Computed values

Compound, Symmetry, Method, Conventional cell volume (Z = 2) [Å³]
CaZn4SeTe4, Imm2, PET-MAD-S 1.6+D3(BJ) (machine-learned potential), 586.1